DFT results

Calculations on Mg3Nb2O8 (space group C2/c) with r2SCAN+U yield a bulk modulus B0 of 145 GPa.

Calculations on Ir3Pt4Cu (space group P4/mmm) with MACE-MPA-0 (machine-learned potential) yield a Voigt–Reuss–Hill shear modulus of 105.7 GPa, a VRH-averaged elastic modulus E of 280.1 GPa, an elastic constant C11 of 449.2 GPa, an elastic constant C12 of 174.6 GPa, an elastic constant C13 of 213.4 GPa and an elastic constant C33 of 320.0 GPa.

Calculations on Cu2CdSnSSe3 (space group Cm) (+1% uniaxial strain along [010]) with LDA yield an energy relative to the unstrained structure of 0.465 meV/atom and a tension-positive uniaxial stress of 0.739 GPa.

With r2SCAN, we obtain for a (100)-oriented Co(C6H6O2N4S)2(NO3)2 surface (space group P-1) a surface energy σ of 0.06 J m⁻².

Calculations on n-type conduction in CsGa3 (space group I-4m2) with r2SCAN + SOC (remark: The undoped crystal's own electrons and holes change the coefficient by 10 μV/K or more up to 10¹⁹ per cm³ at 600 K and up to 10²⁰ at 900 K, and the second set's often at heavier doping and lower temperature too. Those values, of which some even have their sign reversed, hang on the gap, and on giving electrons and holes the same relaxation time. r2SCAN usually makes a gap too narrow. HSE06 gives these bands a gap of 0.43 eV) yield a maximum S²σ/τ at 600 K for abs(S) ≥ 100 μV/K of 27 ×10¹⁰ W/(m K² s).

Calculations on ordered W0.5Mo0.5Te1.5Se0.5 (space group P3m1) with r2SCAN+rVV10 yield an electron effective mass of 0.68 m0.

Calculations on Pd8Al17Si4 (space group I41/a) with r2SCAN yield a calculated energy band gap of 0.00 eV.

With r2SCAN, we obtain for Li2Sm2Ge3 (space group Cmcm) a stiffness coefficient c44 of 45.2 GPa, a stiffness coefficient c55 of 70.1 GPa and a stiffness coefficient c66 of 55.6 GPa.

Calculations on La2RhCu (space group Amm2) with r2SCAN yield an occupation n_5d per La atom of 2.2, an occupied La 5d band center relative to the Fermi level of -2.06 eV, an occupation n_4f per La atom of 0.2, an occupied La 4f band center relative to the Fermi level of -1.86 eV, an occupation n_4d per Rh atom of 8.4 and an occupied Rh 4d band center relative to the Fermi level of -2.33 eV.

Calculations on Gd2PtBr2 (space group R-3m) with r2SCAN+rVV10 yield a first-neighbor distance r(Gd–Pt) of 2.86 Å and a first-neighbor distance r(Gd–Br) of 2.97 Å.

With r2SCAN+rVV10 with HSE06 band edges, we obtain for I on Te's site in Y4GeTe4 (space group C2/m) (site 4i at 0.4 0 0.6, in the growth that favours it most) a formation energy with the Fermi level at midgap of -0.17 eV.

Calculations on CaTeO3 (calcium tellurite) (space group Pnma) with r2SCAN yield a r2SCAN band gap without spin-orbit coupling of 3.91 eV.

Calculations on Co2MoSi (space group P4/mmm) with r2SCAN yield a mean interband ε″ (800–2500 nm) of 22.

With r2SCAN, we obtain for Y3Co7Zn2 (space group R-3m) a Drude plasma frequency of 3.06 eV, a vF,rms of 3.47 ×10⁵ m/s, an electrical resistivity times electron MFP of 21.1 ×10⁻¹⁶ Ω m², a smallest intraband plasma frequency of 2.86 eV, a maximum plasma frequency of 3.43 eV and a ρλ along the most favorable axis of 20.5 ×10⁻¹⁶ Ω m².

Calculations on Sr2ScAlSe5 (space group Cmc21) with r2SCAN+rVV10 yield a bulk modulus B0 of 47 GPa.

With r2SCAN+rVV10, we obtain for SnGeOF2 (space group C2/m) a percentage change in lattice constant a for a volume change of 1% of 0.37, a percentage b-axis strain at 1% volumetric strain of 0.56 and a relative change in cell parameter c (%) for a relative volume change of 1% of 0.06.

With r2SCAN, we obtain for Ni7PdPt3 (space group P1) a magnetic moment of 0.65 μ_B/atom.

Calculations on NaLiNbBr6 (space group P-31c) with r2SCAN+rVV10 yield an electron mass m* in the basal (ab) plane of 2.1 m0 and a c-axis electron effective mass of 6.8 m0.

Calculations on Heusler Fe2CrGa with r2SCAN yield a calculated energy band gap of 0.00 eV.

With r2SCAN, we obtain for ThCr2Ge2 (space group I4/mmm) a shear modulus μ of 62.2 GPa, an elastic modulus of 156 GPa, a Poisson's ratio of 0.26, a mass density of 8.42 g/cm^3, an incompressibility K of 108 GPa and a Ranganathan–Ostoja-Starzewski anisotropy index of 0.04.

With r2SCAN+D3(BJ), we obtain for ordered HfSe1.5Te0.5 (space group Cm) (at 8 GPa) a lowest optical phonon frequency at Γ (imaginary shown as negative) of 66.43 cm-1.

With HSE06, we obtain for CdAl4As4S (space group R3m) a calculated energy band gap of 2.26 eV.

With r2SCAN, we obtain for Sr3Zn2Al (space group Pnma) an average volume per atom of 32.7 A^3/atom.

Calculations on an orthorhombic MgTe2O5(110)/defect chalcopyrite ZnIn2Te4(100) junction with r2SCAN+rVV10 with HSE06 band edges yield a valence band lineup (MgTe2O5 measured from ZnIn2Te4) of -1.36 eV and a conduction band lineup (MgTe2O5 measured from ZnIn2Te4) of 0.46 eV.

Calculations on Sr2ZnAs (space group Amm2) with r2SCAN+rVV10 yield a ħω_p (intraband, unscreened) of 2.34 eV, a minimum unscreened plasma energy over polarizations of 0.98 eV, a lowest-energy plasmon of 11.82 eV, a solar absorptance of an opaque sample of 62 %, a luminous transmittance T_lum for a 10 nm thin film of 33 % and a spectral width of the hyperbolic regime of 0.89 eV.

With r2SCAN shifted to the HSE06 gap + SOC, we obtain for Ba5Bi2OTe (space group P4/mmm) a calculated absorption onset energy minus bandgap of 0.12 eV, an optical absorption edge at 10 μm⁻¹ (direct transitions only) of 1.57 eV, a direct contribution to the absorption coefficient at 589 nm of 21 per μm and an ideal solar conversion efficiency of a 0.5 micron thick PV cell without phonon-assisted absorption of 10.9 %.

Calculations on Y3ScGeBiTe2 (space group Pm) with HSE03 yield a density of states N(E) averaged over approximately EF ± 0.2 eV of 0.286 states/eV per atom.

Calculations on Fr2Cu3CoF12 (space group C2/m) with HSE06 yield a maximum absolute site-projected moment within Co spheres of 3.14 Bohr magnetons, a maximum absolute site-projected moment within Cu spheres of 1.08 Bohr magnetons and a maximum absolute site-projected moment within F spheres of 0.15 Bohr magnetons.

With RPA+ on HSE06's orbitals, we obtain for Si migration by the vacancy mechanism in BAs (zinc-blende, on B's site, paired with a vacancy of B, charge -2) (remark: HSE06's own value at that k-point differs by 0.37 eV from that with the cell's usual sampling, so the defect's levels disperse or its state differs; this method missed its lab check) an Em (3D) of 3.70 eV.

Calculations on a (001)-oriented ordered Mg1.5Zn0.5In surface (space group P4/mmm) (top layer Mg, then In) with r2SCAN yield a work function Φ of 3.89 eV.

Calculations on a ScRe2 contact on H-terminated diamond(111) with r2SCAN yield an interfacial energy γ of 1.37 J m⁻².

Calculations on Zr3Fe8Ge (space group R3m) with r2SCAN yield an average Bader charge of Zr of 1.38 e, an average Bader charge of Fe of -0.45 e and an average Bader charge of Ge of -0.58 e.